DFT results

With r2SCAN meta-GGA, we obtain for Mg5Pd6Cu [Immm, #71] an unscreened Drude plasma frequency ħω_p of 6.31 eV, a smallest principal value of unscreened ħω_p of 4.99 eV, a lowest volume plasmon energy E_p of 13.68 eV, a plasmonic figure of merit −ε′/ε″ at 633 nm of 0.86, an opaque-surface solar absorptance α_sol of 29 % and a daylight transmission at 10 nm thickness of 37 %.
With r2SCAN meta-GGA, we obtain for SrPtSnGe2 [I4mm] an unscreened Drude plasma frequency ħω_p of 5.13 eV, a smallest principal value of unscreened ħω_p of 4.26 eV, a lowest volume plasmon energy E_p of 13.86 eV, an opaque-surface solar absorptance α_sol of 42 %, a daylight transmission at 10 nm thickness of 28 % and a bandwidth of hyperbolic dispersion of 0.00 eV.
With r2SCAN meta-GGA, we obtain for Y3Ni6Si2 [Im-3m] an unscreened Drude plasma frequency ħω_p of 1.52 eV, a lowest volume plasmon energy E_p of 15.25 eV, a plasmonic figure of merit −ε′/ε″ at 633 nm of 0.45, an opaque-surface solar absorptance α_sol of 40 %, a daylight transmission at 10 nm thickness of 23 % and an avg. Im ε_inter for λ from 800 to 2500 nm of 42.
Calculations on SrPt3Si2 [P63/mmc] with r2SCAN meta-GGA yield an unscreened Drude plasma frequency ħω_p of 5.58 eV, a smallest principal value of unscreened ħω_p of 1.40 eV, a lowest volume plasmon energy E_p of 15.98 eV, a plasmonic figure of merit −ε′/ε″ at 633 nm of 0.10 and an opaque-surface solar absorptance α_sol of 40 %.